Formula & Symmetry & System & Method & Remark & Result \\
\hline
Au$_{4}$PdHf & C2/m, monoclinic & - & r²SCAN & - & abs(C$_{Q}$) for Pd 242 MHz; highest-frequency Pd NQR line 72.4 MHz \\
Rh$_{2}$Co & Immm, orthorhombic & hydrogen at an interstitial site & r²SCAN & in a cell of 15 atoms & binding energy E$_{b}$ of one inserted H atom -0.14 eV; excess volume of the cell with one added H atom over the pristine cell 2.0 Å³ \\
PdSrF$_{6}$ (11$\bar{2}$0) surface & R$\bar{3}$m, rhombohedral & 14.5 Å film & HSE06 & - & surface formation energy 0.16 J m-2 \\
BeCu$_{2}$SiSe$_{4}$ (102) surface & I$\bar{4}$2m, tetragonal & BeCu2SiSe4-terminated, with BeCu2SiSe4 beneath, from the bulk band edges & r²SCAN & - & VBM depth below vacuum 5.12 eV \\
ordered Zr$_{1.5}$Ti$_{0.5}$InC & P3m1, trigonal & - & PBEsol & - & cell volume per atom 17.1 Å^3/atom \\
BaIrBi2 & Cmcm & - & r2SCAN+rVV10 & - & cell volume per atom 29.7 Å^3/atom \\
Cu$_{2}$Pd$_{3}$Ni & P4/mmm, tetragonal & u: 7.1, double counting: fixed, bands: r2scan, kelvin: 600 & r2SCAN+DMFT at 600 K with U = 7.1 eV and a fixed double counting, paramagnetic & - & band gap of the paramagnetic state from DMFT 0.0 eV; largest long-lived local moment of the paramagnet along a single axis from dynamical mean-field theory 0.76 Bohr magnetons; largest DMFT instantaneous on-site magnetic moment (z component) 1.05 Bohr magnetons \\
NpSc$_{6}$O$_{12}$ & R$\bar{3}$, rhombohedral & - & r²SCAN & - & NN Np–O separation 2.05 Å; NN Sc–O separation 2.06 Å \\
(Y$_{0.896}$La$_{0.104}$)$_{2}$O$_{3}$ & Ia$\bar{3}$, cubic & random alloy & HSE06 & - & computed fundamental gap including spin–orbit effects 5.49 eV; computed min. direct gap 5.59 eV; computed bowing parameter b of the energy gap 1.09 eV \\
SnHfS$_{3}$ (210) surface & P2$_{1}$/c, monoclinic & - & r2SCAN+rVV10 & - & surface formation energy 0.40 J m-2 \\
ordered BeSiAs$_{0.5}$P$_{1.5}$ & C2, monoclinic & hydrogen at an interstitial site, in the growth that favours it most & r2SCAN with HSE06 band edges & - & E$_{form}$ at the VBM (q = +1) 1.01 eV; E$_{form}$ at the VBM (q = -1) 3.34 eV \\
Pd$_{4}$Zr$_{3}$P$_{3}$ & Pnma, orthorhombic & - & r²SCAN & - & interband part of Im ε(ω) at a photon energy of 0.5 eV 40; interband part of Im ε(ω) at a photon energy of 0.75 eV 32; interband part of Im ε(ω) at a photon energy of 1 eV 28; interband part of Im ε(ω) at a photon energy of 1.25 eV 24; interband part of Im ε(ω) at a photon energy of 1.5 eV 23; interband part of Im ε(ω) at a photon energy of 2 eV 23 \\